Calculations on CoNi3Cu2 [P3m1, no. 156] with EAM (force field) yield a cell volume of 67.45 Å³, a number of atoms in the cell of 6 and a volume per atom of 11.24 Å³.

Calculations on SnAs2Te3I2 [R-3m, no. 166] with r²SCAN+rVV10 yield a volume of the unit cell (hexagonal axes) of 776.2 Å³, a number of formula units Z of 3 and a volume per atom of 32.34 Å³.